Simulation summary

Within r2SCAN, Cr4InNiS8 (F-43m) is found to have a mean spins with what they induce (Ni) of 1.03 μB and a mean spins with what they induce (Cr) of 2.95 μB.

Within vdW-DF2, TiAl2BaO6 (R-3) is found to have an energy of formation of -3.32 eV/atom.

Within r2SCAN, Sr2BiRuO6 (P21/c) is found to have a mean on site force constant (Sr) of 102 N/m, a mean on site force constant (Bi) of 178 N/m, a mean on site force constant (Ru) of 472 N/m and a mean on site force constant (O) of 133 N/m.

Within r2SCAN, NaCdGe (Imm2) is found to have a states at the Fermi level of 0.26 per eV per atom.

P-62m TaN(11-20) on I-4m2 KGa3(112) was studied in r²SCAN+rVV10 with HSE06 band edges (remark: this method failed a lab check: a barrier's change between two metals on one substrate), where its electron barrier equals 0.39 eV and its hole barrier equals 0.13 eV.

Within WC, rock-salt ScN (Fm-3m) (+4.5% uniaxial strain along [111]) is found to have a calculated band gap of 0.00 eV. In experiments on unstrained ScN (Fm-3m), the band gap is 0.9 eV.

AlInAgSe4 (I-4) was studied in r²SCAN+rVV10 (remark: elastically unstable), where its elastic constant (C12) equals 35.6 GPa, its elastic constant (C13) equals 33.4 GPa, its elastic constant (C33) equals 56.7 GPa, its elastic constant (C44) equals 10.8 GPa and its elastic constant (C66) equals 10.3 GPa.

Within r2SCAN, the (112) Hf2YN3 surface (I4/mmm) is found to have a work function of 2.16 eV.